## PbZrO3 (Pnma)
r2SCAN shifted to the HSE06 gap+SOC results
long-wavelength limit of the optical refractive index n_∞: 2.41
clamped-ion dielectric permittivity ε(∞): 5.83
real refractive index (589 nm): 2.53
static electronic birefringence: 0.029
birefringence Δn at 589 nm: 0.032
Abbe value: 17
lab value: PbZrO3 (Pbam): refractive index 2.18 (at 589 nm, middle principal value), electronic permittivity 4.8

## silver hafnium chloride Ag2HfCl6 (R-3)
AM05 results
ΔE_f: -1.15 eV atom⁻¹

## WC-type HfS (P-6m2)
r2SCAN+rVV10, from the Fermi surface results
average plasma frequency: 1.01 eV

## rutile-type O2Os
r2SCAN results
average atomic basin volume of osmium from Bader analysis: 11.9 Å³
average atomic basin volume of oxygen from Bader analysis: 10.0 Å³

## scandium tantalum carbide Sc5TaC4 (C2/m)
r2SCAN results
ρλ product along the least favorable axis: 77.7 ×10⁻¹⁶ Ω m²

## nickel titanium fluoride NiTiF6 (Fm-3m)
r2SCAN+U results
antiferromagnetic transition temperature: 8.0 K
mean-field transition temperature T_MF: 11 K
Θ_CW: -11 K
magnon bandwidth W: 2.9 meV
fastest spin-wave speed: 2.0 km/s

## potassium yttrium fluoride KYF4 (P4/mmm), temperature: 300
Boltzmann equation in the hybrid HSE06 results
κ_l,avg (HSE06, T = 300 K): 4.4 W m⁻¹ K⁻¹
HSE06-BTE phonon thermal conductivity at 300 K, minimised over all directions: 2.53 W m⁻¹ K⁻¹
κ_L,max/κ_L,min at 300 K (HSE06, BTE): 2.13
average phonon broadening relative to mode frequency at 300 K from the BTE with the HSE06 hybrid functional: 4.60 %
coherence fraction κ_C/κ_L at 300 K (HSE06, BTE): 8.00 %

## C14H9IN2 (P-1)
r2SCAN+rVV10 results
band gap pressure coefficient: -87.4 meV/GPa
calculated band-gap deformation potential dE_g/d ln V: 1.01 eV
calculated direct-gap volume deformation potential a_V: 1.78 eV
bulk modulus B: 11.5 GPa